DFT results

Formula	Symmetry	Theory	Result
Tl4BaSCl4	No. 87	DFT-r2SCAN	unit-cell volume (Z = 2) 671.0 Å³; volume per atom 33.55 Å³
Mg2GeO4	P-3m1	DFT-r2SCAN	unit-cell volume (Z = 2) 153.7 Å³; volume per atom 10.98 Å³
Lu2TaNbSe8	No. 5	r2SCAN+SOC	unit-cell volume 580.5 Å³; number of atoms in the cell 24
BaPt3Ge2	No. 191	DFT-r2SCAN	unit-cell volume (Z = 1) 118.4 Å³; volume per atom 19.74 Å³
AlTaO4	I41md	MACE-MPA-0+D3(BJ) (machine-learned potential)	unit-cell volume (24 atoms) 250.9 Å³
Pb4HfSn2TeO13	No. 4	DFT-r2SCAN	unit-cell volume 607.3 Å³; number of atoms in the cell 42
Cs2SnBr2Cl2I2	No. 69	DFT-r2SCAN	unit-cell volume 1388 Å³; number of atoms in the cell 36
HfZr3Pd2	P4mm	r2SCAN+D3(BJ)-ATM	unit-cell volume (6 atoms) 117.9 Å³
Mo2RuRh3Si2	No. 107	MS-PBEl	unit-cell volume 215.3 Å³; number of atoms in the cell 16
Zr2Ti3C5	No. 71	DFT-PBEsol	unit-cell volume 221.5 Å³; number of formula units Z 2
Hf3Rh2AuAl3	No. 189	MS-B86bl	unit-cell volume 155.0 Å³; number of formula units Z 1; volume per atom 17.22 Å³
Ba2AsBr	R-3m	DFT-HSE06	unit-cell volume (hexagonal axes) 468.0 Å³; number of formula units Z 3
cubic lithium antimonide	-	DFT-r2SCAN	unit-cell volume 282.6 Å³; number of formula units Z 4
Hf4TiN5	R-3m	DFT-PBEsol	unit-cell volume (hexagonal axes) 329.6 Å³; number of atoms in the cell 30; volume per atom 10.99 Å³
TiZr2O6	No. 71	PET-OMat-S+D3(BJ) (machine-learned potential)	unit-cell volume 187.6 Å³; number of formula units Z 2
CuBi	No. 194	PET-MAD-S 1.6 (machine-learned potential)	unit-cell volume (4 atoms) 84.84 Å³; volume per atom 21.21 Å³
C10H12N2O8Se2	P-1	r2SCAN+D3(BJ)	unit-cell volume 366.3 Å³; number of atoms in the cell 34; volume per atom 10.77 Å³
AuPd3	No. 139	DFT-HSE06	unit-cell volume 124.9 Å³; number of formula units Z 2
K3Tl2AuO2Te	No. 115	r2SCAN+D3(BJ)-ATM	unit-cell volume (Z = 1) 256.9 Å³
Ag4Al3	R3	DFT (LDA)	unit-cell volume (hexagonal axes) 330.5 Å³; number of atoms in the cell 21; volume per atom 15.74 Å³
alpha-quartz-type boron phosphate	-	r2SCAN+rVV10	unit-cell volume (18 atoms) 169.7 Å³; volume per atom 9.430 Å³
B2 MgAu	No. 221	MACE-MPA-0 (machine-learned potential)	unit-cell volume 35.99 Å³; number of formula units Z 1; volume per atom 17.99 Å³
Hf6VRh5	No. 59	DFT-r2SCAN	unit-cell volume 420.7 Å³; number of atoms in the cell 24
TaCo4Al3	I4/mmm	r2SCAN+rVV10	unit-cell volume (16 atoms) 194.0 Å³